DFT results

Task: estimate the PET-OMat (a learned potential that was trained on PBE), at its own relaxed structure and not DFT's result for WCl6 (space group R-3).
Answer: heat of formation -0.86 eV/atom
Experiment gives it a formation enthalpy of -602.5 kJ/mol (298 K).

Task: estimate the r²SCAN result for KSb(PO4)2 (space group R-3).
Answer: heat of formation -2.17 eV/atom